Simulation summary

tetragonal CsLiCdS2 (space group I-4m2, #119); HSE06; unit cell volume: 261.7 Å³; number of formula units Z: 2
Heusler MgNi2Sb; PBEsol; unit-cell volume: 226.2 Å³; number of atoms in the cell: 16
hexagonal ScZn2 (space group P6/mmm, #191); r2SCAN; unit cell volume (3 atoms): 51.36 Å³; volume per atom: 17.12 Å³
zinc-blende cadmium selenide (space group F-43m, #216); PBEsol; unit cell volume (8 atoms): 224.0 Å³
parkerite (Ni3Bi2S2); r2SCAN+rVV10; conventional cell volume (28 atoms): 504.6 Å³
orthorhombic RbLuZnSe3 (space group Cmcm, #63); r2SCAN; unit cell volume (24 atoms): 672.2 Å³
orthorhombic CrGe2Se2S (space group Immm, #71); r2SCAN; unit cell volume (Z = 2): 242.7 Å³
trigonal RbTi2N3 (space group P-3m1, #164); r2SCAN; volume of the unit cell: 73.80 Å³; number of formula units Z: 1; volume per atom: 12.30 Å³
hexagonal LaAg3Si2 (space group P6/mmm, #191); PBEsol; unit-cell volume (6 atoms): 114.4 Å³; volume per atom: 19.07 Å³
rhombohedral InLiH2F2 (space group R3m, #160); PBEsol; volume of the conventional unit cell (hexagonal axes, 18 atoms): 197.0 Å³
hcp hafnium; PBEsol; conventional cell volume (2 atoms): 43.24 Å³
antiperovskite Sc3InN; TPSS; volume of the conventional unit cell: 88.40 Å³; number of atoms in the cell: 5